Simulation summary

When a neutral P vacancy (VP) (site 1 of 2) in BaCdP₂O₇ in No. 2 (44-atom supercell) is calculated with B3LYP, the calculated maximum gap around the Fermi energy is 3.643 eV, the calculated HOMO-LUMO energy gap ΔEHL is 3.643 eV, the cell spin magnetic moment is 1 μ_B and the largest atomic spin magnetic moment is 0.322 μ_B. We ran r²SCAN+rVV10 on TlGdTe₂ in No. 166 and found that its unsigned on-site spin magnetic moment (Gd, w/ SOC) is 7.00 μ_B.